DFT results

Compound & Space group & Theory & ΔE$_{hull}$ [meV per atom] & Atomization energy per atom [eV atom⁻¹] & Calculated density [g/cm^3] & ΔE$_{f}$ with SOC [eV atom⁻¹] \\
\hline
Tl$_{4}$PaSe$_{4}$ & No. 12 & r²SCAN+rVV10 & 0.0 & 3.89 & 8.22 & -0.830 \\